Simulation summary

| Crystal | Symmetry | Method | Remark | Result |
|---|---|---|---|---|
| Sr2PdPtH8 | C2/m, monoclinic | DFT-PBEsol | - | volume of the conventional unit cell 283.9 Å³; number of atoms in the cell 24; volume per atom 11.83 Å³ |
| GaTaSe4 | P2/c, monoclinic | DFT-PBEsol | - | volume of the unit cell (Z = 2) 286.5 Å³ |
| InGa2As3 | Imm2 | PET-MAD-S 1.6 (machine-learned potential) | - | volume of the conventional unit cell (12 atoms) 295.2 Å³ |
| Li4SrSe2Br2 | P4/mmm, tetragonal | DFT-PBE | - | unit cell volume 234.8 Å³; number of atoms in the cell 9 |
| MgZnHg4Se6 | Cm, monoclinic | DFT-PBEsol | - | cell volume (24 atoms) 654.9 Å³ |
| ZrNbMo2 | P4/mmm, tetragonal | DFT (r2SCAN) | - | unit cell volume 70.36 Å³; number of formula units Z 1 |
| La2Ni2GeP | P-6m2 | DFT-PBEsol | - | unit cell volume 117.1 Å³; number of formula units Z 1 |
| Li2RbPSeS3 | Cm | DFT-PBEsol | - | volume of the unit cell 362.0 Å³; number of formula units Z 2 |
| In3AlAs4 | P3m1, trigonal | DFT-PBEsol | - | volume of the conventional unit cell 214.4 Å³; number of formula units Z 1 |
| rock-salt LiCl | Fm-3m | DFT (LDA) | - | volume of the unit cell (Z = 4) 122.4 Å³; volume per atom 15.30 Å³ |
| MgCd2F6 | P-31m, trigonal | CHGNet 0.3.0 (machine-learned potential) | - | cell volume (9 atoms) 124.5 Å³ |
| WZrSi2 | Imm2, orthorhombic | rMS-RPBEl | - | unit-cell volume 130.8 Å³; number of atoms in the cell 8 |
| Au3Cu | R-3m, rhombohedral | EAM (force field) | - | unit cell volume (hexagonal axes, 12 atoms) 190.3 Å³ |
| TeS5 | C2, monoclinic | r2SCAN+rVV10 | - | unit-cell volume 310.9 Å³; number of atoms in the cell 12 |
| MgTi4Ni4ZnGe5 | R3m, rhombohedral | hybrid DFT (HSE06) | - | unit cell volume (hexagonal axes) 692.1 Å³; number of atoms in the cell 45 |
| Mg2TiGeO6 | C2/m, monoclinic | DFT-PBEsol | - | unit-cell volume 188.4 Å³; number of formula units Z 2 |
| SrAl2ZrO6 | Imm2, orthorhombic | DFT-PBEsol | - | volume of the conventional unit cell (Z = 2) 205.7 Å³ |
| NiRhIr2 | P4/nmm | DFT (r2SCAN) | - | unit cell volume (Z = 2) 106.3 Å³ |
| YZr5N6 | C2/m | DFT (r2SCAN) | - | unit cell volume (Z = 2) 297.6 Å³; volume per atom 12.40 Å³ |
| Mn2FeNi | P4/mmm | DFT-PBE | doubtful | cell volume V 42.05 Å³; number of formula units Z 1 |
| LiSrCaMg2AlN4 | P21/m, monoclinic | DFT (r2SCAN) | - | volume of the unit cell (20 atoms) 257.8 Å³ |
| C6H5ClN2O2 | Pc, monoclinic | PET-MAD-S 1.6+D3(BJ) (machine-learned potential) | - | volume of the unit cell 687.4 Å³; number of formula units Z 4 |
| TiNbSe | P4/nmm | r2SCAN+D3(BJ) | - | volume of the conventional unit cell (Z = 2) 109.3 Å³ |
| Ga3PAs2 | Imm2 | DFT (LDA) | - | cell volume V 253.4 Å³; number of atoms in the cell 12 |
| wurtzite AlN | P63mc | HSE06+D3 | - | cell volume V 40.52 Å³; number of atoms in the cell 4; volume per atom 10.13 Å³ |
| Pt3Cu | I4/mmm, tetragonal | MEAM (force field) | - | volume of the conventional unit cell (8 atoms) 115.1 Å³ |
| Sr15Cu8PdO24 | C2, monoclinic | hybrid DFT (HSE06) | - | unit-cell volume 1373 Å³; number of formula units Z 2 |
| CoPtNi2Si4 | Pmm2, orthorhombic | GFN1-xTB (tight binding) | - | unit cell volume 106.4 Å³; number of atoms in the cell 8 |
| HfZr3O8 | Pm, monoclinic | DFT-PBEsol | - | conventional cell volume 118.8 Å³; number of atoms in the cell 12 |
| copper aluminum oxide | R-3m, rhombohedral | CHGNet 0.3.0 (machine-learned potential) | - | volume of the unit cell (hexagonal axes) 113.6 Å³; number of atoms in the cell 12 |
| Al4P2AsSb | R3m, rhombohedral | DFT-PBE | - | unit cell volume (hexagonal axes) 568.2 Å³; number of atoms in the cell 24; volume per atom 23.68 Å³ |
| BaHgAsH | P4/nmm, tetragonal | DFT (r2SCAN) | - | unit-cell volume 184.9 Å³; number of atoms in the cell 8 |